Ga3Ge4Rh3 [I-42m, #121]
functional: r2SCAN meta-GGA
net magnetic moment per f.u.: 0.00 μ_B

AgSn3Te4 [Pm-3m, #221]
functional: r2SCAN meta-GGA
magnetic moment per formula unit: 0.00 μB

NiAs-type CrTe [P63/mmc]
functional: GGA-PBEsol
total spin moment: 3.37 μB per formula unit

F5FeRb2 [P4/mmm, #123]
functional: r²SCAN+U
magnetic moment: 0.00 μB/formula unit

CuLiS [P-43m, #215]
functional: HSE06 hybrid DFT
total magnetic moment: 0.00 μB per formula unit

BNa3Se3 [P63/m, #176]
functional: r2SCAN meta-GGA
total magnetic moment: 0.00 μB/formula unit

tetragonal dimanganese antimonide
functional: r2SCAN meta-GGA
remark: not the ground state
net moment per formula unit: 7.59 μB

FeNaO4Rb4 [Pmmn, #59]
functional: r2SCAN meta-GGA
remark: another spin order may be lower
total magnetic moment: 5.0 μB per formula unit

InMgY6 [P4/mmm, #123]
functional: r2SCAN meta-GGA
total magnetic moment: 3.35 μB per formula unit

Be7Cu4Ni [R-3m, #166]
functional: r2SCAN meta-GGA
magnetic moment: 0.00 μB/formula unit

HgMgS4Zn2 [I-42m, #121]
functional: r²SCAN+rVV10
total magnetic moment: 0.00 μB/formula unit

HfLi2N2 [P63/mmc, #194]
functional: GGA-PBEsol
total spin moment: 0.00 μB/formula unit

rhombohedral aluminium carbide
functional: r²SCANh
total spin moment per formula unit: 0.00 μB

Y5Ag2Sb [I4/mcm]
functional: r²SCAN+rVV10
net moment: 0.00 μB/formula unit

CrNa3O8Sc3 [R-3m, #166]
functional: r²SCAN+U
magnetic moment per formula unit: 0.00 μB

Rh2B [I4/mcm]
functional: GGA-PBE
net magnetic moment: 0.00 μB/formula unit